Calculated properties

ordered CdSe0.2Te0.8 [#160] was studied in PBE, where its unit cell volume (hexagonal axes, 30 atoms) equals 1057 Å³.